## Ag2TeS3 (Cc)
r2SCAN results
total magnetic moment: 0.00 μB per formula unit